DFT results

RbKGaF5 (Pmmm)
functional: DFT-PBEsol
volume of the unit cell: 142.8 Å³
number of formula units Z: 1
volume per atom: 17.85 Å³

Pb4C3Ge (Amm2)
functional: PET-MAD-S 1.6 (machine-learned potential)
volume of the unit cell (16 atoms): 353.3 Å³